Simulation summary

[r2SCAN meta-GGA] La₂Ni₄Si₃Zn in P4mm, tetragonal: D_calc = 6.64 g cm⁻³, energy above the convex hull of competing phases = 38 meV/atom, atomisation energy per atom = 4.83 eV atom⁻¹, Fermi-level density of states = 0.70 per eV per atom
[r2SCAN meta-GGA] amorphous Fe73B22W5 (remark: a learned potential made the glass): material density = 8.17 g cm⁻³
[r2SCAN meta-GGA] Au₂BaSe₄Sn in P422, tetragonal: D_calc = 6.95 g cm⁻³, energy above the convex hull of competing phases = 7 meV/atom, atomisation energy per atom = 3.62 eV atom⁻¹
[r2SCAN meta-GGA] SrCaCo2Si2 in Pmma: D_calc = 3.93 g cm⁻³, energy above the convex hull of competing phases = 29 meV/atom, atomisation energy per atom = 4.22 eV atom⁻¹, Fermi-level density of states = 0.48 per eV per atom
[r2SCAN+rVV10] ilmenite-type MnNiO₃: D_calc = 5.82 g cm⁻³, energy above the convex hull of competing phases = -58 meV/atom, atomisation energy per atom = 5.17 eV atom⁻¹
[r2SCAN+rVV10] amorphous O₆₆.₆₇Ti₃₃.₃₃ (remark: a learned potential made the glass): volumetric mass density = 3.85 g cm⁻³
[r2SCAN meta-GGA] BaCu in P6₃/mmc, hexagonal: D_calc = 4.65 g cm⁻³, atomisation energy per atom = 3.01 eV atom⁻¹, Fermi-level density of states = 0.53 per eV per atom
[r2SCAN meta-GGA] Nb3B3C in Cmcm: D_calc = 7.31 g cm⁻³, energy above the convex hull of competing phases = 2 meV/atom, atomisation energy per atom = 7.26 eV atom⁻¹, Fermi-level density of states = 0.22 per eV per atom